With r2SCAN+rVV10, we obtain for the (100) surface of Tb4Bi3 in I-43d (ending in 2 Tb over 2 Bi) a work function of 3.16 eV. With DFT-r2SCAN, we obtain for the (110) surface of NiCuAl in P4mm (no spin) a work function of 4.81 eV.